Computed values

WC predicts that Pb4HgSeTe4 (I4/mmm) has a cell volume (Z = 2) of 633.3 Å³.
SevenNet-l3i5 (machine-learned potential) gives BaCaHf2O6 (Pmm2) a cell volume of 144.2 Å³ and a number of formula units Z of 1.
r2SCAN+U predicts that Co2O5Sr2 (Cmmm) has a cell volume of 227.2 Å³ and a number of atoms in the cell of 18.
r2SCANh predicts that Ge6PS26Si6 (P1) has a cell volume of 1812 Å³, a number of formula units Z of 2 and a volume per atom of 23.23 Å³.
revPBE predicts that half-Heusler MnNiSb (F-43m) has a cell volume (Z = 4) of 213.2 Å³.
PBEsol predicts that Al4GaP5 (I-4m2) has a cell volume of 408.0 Å³ and a number of formula units Z of 2.
r²SCAN predicts that AlCa2Pd3 (R-3m) has a cell volume (hexagonal axes) of 339.3 Å³ and a number of formula units Z of 3.
optB88-vdW predicts that CuTaW2 (P4mm) has a cell volume of 62.54 Å³, a number of formula units Z of 1 and a volume per atom of 15.64 Å³.